We ran DFT (r2SCAN) on LiGdS2 in R-3m (remark: other calculations of this phase find no net moment) and found that its total magnetic moment is 7.0 μB per formula unit.
We ran DFT (r2SCAN) on Nb4FeSi in P4/mcc and found that its net magnetic moment is 0.00 μB per formula unit.